DFT results

CaPtAsN (space group P4/nmm)
functional: HSE
conventional cell volume: 135.5 Å³
number of formula units Z: 2